{"compound": "Cs3Pb2I5Br2", "space_group": "I4/mmm, #139", "method": "r2SCAN+rVV10", "formation energy [eV per atom]": -1.3}
{"compound": "Ba2AlWO6", "space_group": "I4/mmm, #139", "method": "r2SCAN+U", "formation energy [eV per atom]": -3.0}
{"compound": "C6H12N6O8Pt", "space_group": "P21/c, #14", "method": "r2SCAN+rVV10", "formation energy [eV per atom]": -0.7}
{"compound": "NiAl2O3(O2)", "space_group": "C2/c, #15", "method": "r2SCAN+U", "formation energy [eV per atom]": -2.4}
{"compound": "Gd2Zr2O7", "space_group": "Fd-3m", "method": "r2SCAN", "formation energy [eV per atom]": -3.7}
{"compound": "C2H10MgN8O4", "space_group": "P21/c, #14", "method": "r2SCAN+rVV10", "formation energy [eV per atom]": -0.6}
{"compound": "Pb4Zr3TiO12", "space_group": "P21", "method": "HSE06", "formation energy [eV per atom]": -2.5}
{"compound": "Ag3In", "space_group": "C2/m, #12", "method": "r2SCAN", "formation energy [eV per atom]": 0.0}
{"compound": "NaAuGeTe3", "space_group": "P21/m, #11", "method": "r2SCAN+rVV10", "formation energy [eV per atom]": -0.3}
{"compound": "Rb2NaAl2(PO4)3", "space_group": "P21/c, #14", "method": "r2SCAN", "formation energy [eV per atom]": -2.7}
{"compound": "LaZrIr2Al", "space_group": "I-4m2, #119", "method": "r2SCAN", "formation energy [eV per atom]": -0.9}
{"compound": "NiCu2Be2", "space_group": "P4/mmm, #123", "method": "r2SCAN", "formation energy [eV per atom]": -0.2}
{"compound": "KZn2Cd2As3", "space_group": "R-3m, #166", "method": "mBEEF", "formation energy [eV per atom]": -0.3}
{"compound": "wurtzite-derived Zn2PN3", "method": "r2SCAN", "formation energy [eV per atom]": -0.5}
{"compound": "Zr4Co2In4Sb", "space_group": "P2/m", "method": "r2SCAN", "formation energy [eV per atom]": -0.4}
{"compound": "MnRhTaO6", "space_group": "P42nm, #102", "method": "r2SCAN+U", "formation energy [eV per atom]": -2.1}
{"compound": "Sn2TiTe6", "space_group": "P-3m1, #164", "method": "r2SCAN+rVV10+SOC", "formation energy [eV per atom]": -0.4}
{"compound": "Co2NiPtCu6", "space_group": "Pm, #6", "method": "LDA", "remark": "doubtful: it includes the strain energy of another functional's geometry", "formation energy [eV per atom]": 0.1}
{"compound": "Ba12CaAu6", "space_group": "Im-3, #204", "method": "r2SCAN", "formation energy [eV per atom]": -0.5}
{"compound": "MnNiN", "space_group": "P2/m, #10", "system": "1/1 superlattice", "method": "SevenNet-0 (machine-learned potential)", "formation energy [eV per atom]": -0.1}
{"compound": "LaCuAsF", "space_group": "P4/nmm, #129", "method": "r2SCAN", "formation energy [eV per atom]": -2.2}
{"compound": "Ta2NiRh5", "space_group": "Pbam, #55", "method": "r2SCAN", "formation energy [eV per atom]": -0.6}
{"compound": "LaPdGa", "space_group": "P-6m2, #187", "method": "MACE-MPA-0 (machine-learned potential)", "formation energy [eV per atom]": -0.8}
{"compound": "In4(P2S6)3", "space_group": "P21/c", "method": "r2SCAN+rVV10", "formation energy [eV per atom]": -0.5}
{"compound": "Ba5Sb2AsO", "space_group": "Cmc21, #36", "method": "r2SCAN+rVV10", "formation energy [eV per atom]": -1.6}
{"compound": "Ti4WIn3", "space_group": "P4/mmm, #123", "method": "r2SCAN", "formation energy [eV per atom]": -0.2}
{"compound": "Pd2Al", "space_group": "Fm-3m, #225", "method": "PBEsol", "formation energy [eV per atom]": -0.7}
{"compound": "MoB4", "space_group": "Immm, #71", "method": "PET-OMat-S (machine-learned potential)", "formation energy [eV per atom]": -0.1}
{"compound": "KTlTcCl6", "space_group": "P-31c", "method": "r2SCAN+rVV10", "formation energy [eV per atom]": -1.4}
{"compound": "Fe4Pd5", "space_group": "I4/mmm, #139", "method": "r2SCAN", "formation energy [eV per atom]": -0.1}
{"compound": "Au3Zn", "space_group": "Cmmm, #65", "method": "optB88-vdW", "formation energy [eV per atom]": -0.1}
{"compound": "Ti2S3", "space_group": "R-3", "method": "r2SCAN", "formation energy [eV per atom]": -1.6}